Ru3Nb2Ti (P4/mmm, No. 123) | hybrid DFT (HSE06) | unit cell volume (Z = 1): 90.47 Å³
InTi2Hf2 (Immm, No. 71) | SCAN+rVV10 | conventional cell volume (Z = 2): 195.7 Å³
Nd2SiSe (I41/amd, No. 141) | r2SCAN+rVV10 | unit cell volume: 434.6 Å³ | number of atoms in the cell: 16 | volume per atom: 27.16 Å³
NbTaSn2Te4 (P-6m2, No. 187) | r2SCAN+rVV10 | cell volume V: 224.2 Å³ | number of atoms in the cell: 8
B1 LuN | DFT (r2SCAN) | unit cell volume (8 atoms): 107.4 Å³
beta-Sn3N4 (P63/m, No. 176) | DFT (r2SCAN) | cell volume V (Z = 2): 233.2 Å³
BaMo3Sb3 (P63/m) | DFT (r2SCAN) | volume of the unit cell (14 atoms): 372.8 Å³
spinel Rh2MgO4 | DFT (r2SCAN) | unit cell volume (Z = 8): 623.8 Å³
beta-FeSO4 | r2SCAN+U | unit cell volume (Z = 4): 286.1 Å³ | volume per atom: 11.92 Å³
CuEuGe3 (I4mm, No. 107) | vdW-DF2 | volume of the unit cell (10 atoms): 224.3 Å³ | volume per atom: 22.43 Å³
Cu4ScMg (F-43m, No. 216) | PET-OMat-S (machine-learned potential) | conventional cell volume: 350.7 Å³ | number of formula units Z: 4
AgZn3Ca6Ba2 (I4mm, No. 107) | DFT (r2SCAN) | volume of the conventional unit cell (Z = 2): 797.3 Å³
WTaSe8 (P422, No. 89) | PET-OMat-S (machine-learned potential) | unit cell volume: 227.3 Å³ | number of formula units Z: 1
TaMn2Si (Fm-3m) | DFT-PBEsol | volume of the unit cell: 196.0 Å³ | number of atoms in the cell: 16
Sc2SCl2 (P-3m1, No. 164) | r2SCAN+rVV10 | conventional cell volume: 103.0 Å³ | number of atoms in the cell: 5
AlInO3 (C2/m, No. 12) | DFT-PBE | volume of the unit cell: 244.0 Å³ | number of atoms in the cell: 20
Sc3Ni2Hg (P4/mmm) | BEEF-vdW | cell volume V: 108.4 Å³ | number of formula units Z: 1
Pd6S (R-3m) | DFT-PBEsol | cell volume (hexagonal axes): 304.3 Å³ | number of atoms in the cell: 21
CoFeO4H (C2/m, No. 12) | r2SCAN+rVV10 | unit cell volume: 224.3 Å³ | number of atoms in the cell: 28
LuBiO2Cl2 (P4mm) | DFT (r2SCAN) | volume of the unit cell: 104.4 Å³ | number of formula units Z: 1 | volume per atom: 17.40 Å³
TiSe2 (Pbcn) | GFN1-xTB (tight binding) (remark: doubtful: it relaxed to a cell whose proportions differ from the given one's by over 8%) | cell volume V: 239.1 Å³ | number of atoms in the cell: 12
Pd5Sr (P6/mmm, No. 191) | DFT (r2SCAN) | volume of the conventional unit cell (Z = 1): 111.3 Å³ | volume per atom: 18.55 Å³
Ca2HfZrSbP3 (Pm) | DFT-PBEsol | cell volume V: 175.2 Å³ | number of formula units Z: 1
Bi4TiZr3 (P3m1, No. 156) | SevenNet-l3i5 (machine-learned potential) | unit-cell volume: 206.3 Å³ | number of formula units Z: 1
TiPdS2 (P-3m1, No. 164) | r2SCAN+rVV10 | cell volume (Z = 1): 62.48 Å³
1T-CoS2 | r2SCAN+rVV10 | volume of the unit cell (Z = 1): 44.73 Å³ | volume per atom: 14.91 Å³
InLi5O4 (P2/m, No. 10) | DFT (r2SCAN) | cell volume: 91.09 Å³ | number of formula units Z: 1
Nb2AsP (Imm2) | DFT-PBE | unit cell volume: 136.2 Å³ | number of formula units Z: 2
InPd2Ca2 (C2/c, No. 15) | r2SCAN+rVV10 | conventional cell volume: 451.8 Å³ | number of atoms in the cell: 20 | volume per atom: 22.59 Å³
Zr7Sr2O16 (R-3, No. 148) | DFT (r2SCAN) | unit-cell volume (hexagonal axes): 957.0 Å³ | number of atoms in the cell: 75
WPtCuO6 (Pc, No. 7) | DFT (r2SCAN) | volume of the unit cell (Z = 2): 195.8 Å³
orthorhombic SiS2 (Ibam, No. 72) | HSE06+D3 | unit cell volume (Z = 4): 278.5 Å³